Calculated properties

In the lab, AgInSe2 (chalcopyrite, I-42d) shows a density of 5.81 g/cm³ (X-ray) and a bulk modulus of 42 GPa. At the r2SCAN+rVV10 level, AISe (R3m) shows a shear modulus of 8.4 GPa, an E-modulus of 23.9 GPa, a Poisson coefficient of 0.42, a volumetric mass density of 5.69 g/cm3, a hydrostatic bulk modulus of 49.6 GPa and a Ranganathan–Ostoja-Starzewski anisotropy index of 1.9.
According to r2SCAN shifted to the HSE06 gap, ZnGeF6 (Fm-3m) has a direct absorption edge (α = 10 μm⁻¹) of 8.32 eV, an α_dir(589 nm) of 0.00 per μm and a η_max of an ideal 0.5 μm thick solar cell (direct transitions only) of 0.0 %.
At the DFT-HSE06 level, H_i in In1 Sb1 Se1 (Pm) shows a (+1/−1) defect level above the top of the valence band of 0.90 eV and a (+1/−1) defect level below the bottom of the conduction band of 0.46 eV.
According to HISS+SOC, C4 Ta1 W1 Zr2 (P2/m) has an electronic density of states near the Fermi level (within about 0.2 eV) of 0.233 states/eV per atom.
According to AM05, Tl2PbICl3 (Cm) has a harmonic average of the effective mass of holes over crystal directions of 1.093 m₀.
According to DFT-HSE06, InSb3Se6 (P21/m) has a calculated energy gap of 0.64 eV.
According to r2SCAN+rVV10, the Mössbauer hyperfine parameters of 151Eu in ordered EuI1.5Br0.5 (P3m1) has a mean isomer shift δ with respect to EuF3 of -13.4 mm/s.
At the r2SCAN+rVV10 level, Ba2 Bi1 Ca2 O1 P1 (I4mm) (T/K = 600) shows a lattice thermal conductivity along the a axis within a single 100 nm grain of 1.4 W/m-K, a κL along b in a single 100 nm grain of 1.4 W/m-K and a lattice thermal conductivity along the c axis within a single 100 nm grain of 0.48 W/m-K.
At the DFT-HSE06 level, CaMg2Pt2 (I4/mmm) shows an elastic constant C33 of 143.5 GPa, an elastic constant C44 of 23.75 GPa, a polycrystalline Poisson's ratio ν (Hill average) of 0.348, an aggregate compressional wave velocity VP of 3.815 km s⁻¹, an isotropic aggregate VS of 1.841 km s⁻¹ and a θD^el of 224.6 K.
According to MS-PBEl, As1 Hf4 S1 Si2 (P-6m2) has an electronic density of states near the Fermi level (within about 0.2 eV) of 0.331 states/eV per atom.
According to r2SCAN+U, As1 Ni1 O6 Sr2 (Fm-3m) has a saturation magnetic polarisation Js of 0.30 T and a spin polarization at the Fermi level of -100 %.
According to r2SCAN with HSE06 band edges, Ge_Ga in gallium monoarsenide (under the most favorable growth conditions for the defect) (remark: further charges may be stable) has a defect formation enthalpy with the Fermi energy at midgap of 0.36 eV.